DFT results

Compound, Symmetry, Functional, Remark, Result
WMo3S8, Pmm2, SevenNet-0+D3(BJ) (machine-learned potential), -, unit cell volume 205.3 Å³; number of atoms in the cell 12
NiPtCuAl3, Pmm2, PET-OMat-S (machine-learned potential), -, volume of the conventional unit cell 97.69 Å³; number of formula units Z 1; volume per atom 16.28 Å³
tetragonal YNbO4, -, r2SCAN+D3(BJ), -, unit cell volume (Z = 4) 293.6 Å³
Sb2O5, C2/c, SevenNet-0 (machine-learned potential), -, volume of the conventional unit cell 337.3 Å³; number of formula units Z 4
Sc4SiN3, P63/mmc, r2SCAN+rVV10, -, conventional cell volume 209.8 Å³; number of formula units Z 2
Bi3TeS3, Cm, rev-vdW-DF2, -, cell volume V (14 atoms) 391.8 Å³; volume per atom 27.98 Å³
CaZnSSe, P3m1, DFT (LDA), -, unit-cell volume (Z = 2) 200.3 Å³; volume per atom 25.04 Å³
ZnSnS3, R-3, DFT (LDA), -, unit cell volume (hexagonal axes) 604.2 Å³; number of atoms in the cell 30
Zr3RuZn2, P-3m1, DFT-r2SCAN, -, conventional cell volume 108.1 Å³; number of atoms in the cell 6
B3 ZnO, -, DFT (LDA), -, cell volume V (Z = 4) 91.37 Å³
As2Te3, Pnma, rev-vdW-DF2, doubtful: it relaxed to a cell whose proportions differ from the given one's by over 8%, volume of the unit cell 597.7 Å³; number of formula units Z 4
PbGe3Se4, I4/mmm, DFT (LDA), -, volume of the unit cell (16 atoms) 362.6 Å³; volume per atom 22.66 Å³
Ni2TiRuO6, R3, DFT-r2SCAN, -, cell volume V (hexagonal axes) 300.3 Å³; number of formula units Z 3
AgCuGa2Se4, I-4, MACE-MPA-0 (machine-learned potential), -, cell volume V (Z = 2) 387.6 Å³; volume per atom 24.22 Å³
HfRhSn, P-62m, DFT-r2SCAN, -, cell volume (9 atoms) 168.0 Å³
Ba2Mg3MnSb4, P3m1, r2SCAN+rVV10, -, conventional cell volume 316.0 Å³; number of formula units Z 1
PtSe2, Fd-3m, DFT (LDA), -, unit cell volume 1090 Å³; number of atoms in the cell 48
HfSi3O8, R3m, SevenNet-l3i5 (machine-learned potential), -, "volume of the conventional unit cell (hexagonal axes, Z = 3) 721.4 Å³; volume per atom 20.04 Å³"
MgTa2O6, P42/mnm, MACE-MPA-0 (machine-learned potential), -, volume of the conventional unit cell 211.9 Å³; number of atoms in the cell 18; volume per atom 11.77 Å³
GaSb, -, DFT-PBEsol, -, unit cell volume (Z = 4) 228.3 Å³; volume per atom 28.53 Å³
Sb2S2Te, I4/mmm, SCAN+rVV10, -, unit cell volume (10 atoms) 252.5 Å³
ordered Sc0.75In0.25N, R-3m, DFT-PBEsol, -, "cell volume (hexagonal axes, 24 atoms) 275.9 Å³"
PbSnTe2, P4/mmm, vdW-DF-cx, -, conventional cell volume 133.6 Å³; number of atoms in the cell 4; volume per atom 33.41 Å³
SiRu2O6, P-31m, DFT-HSE06, doubtful, unit-cell volume 82.57 Å³; number of formula units Z 1
InGaTe, Cmcm, r2SCAN+rVV10, -, unit cell volume 355.2 Å³; number of formula units Z 4
HfZrW3Ti3Si8, Pmm2, PET-OMAD-S (machine-learned potential), -, unit cell volume (16 atoms) 244.6 Å³; volume per atom 15.29 Å³
RbAlW2O8, P-3m1, DFT-r2SCAN, -, unit cell volume 201.4 Å³; number of atoms in the cell 12
ZnSe, -, PET-OMat-S (machine-learned potential), -, volume of the conventional unit cell 189.1 Å³; number of atoms in the cell 8; volume per atom 23.64 Å³
C12H20Ca2CuN6O22, P-1, r2SCAN+U+rVV10, -, unit-cell volume (63 atoms) 588.4 Å³
YAgO2, R-3m, DFT-HSE06, -, "cell volume V (hexagonal axes, Z = 3) 198.1 Å³"
Cs3RhF6, R-3, DFT-r2SCAN, -, unit cell volume (hexagonal axes) 639.7 Å³; number of atoms in the cell 30
TiWAs2, Pmc21, DFT-r2SCAN, -, cell volume (Z = 2) 133.5 Å³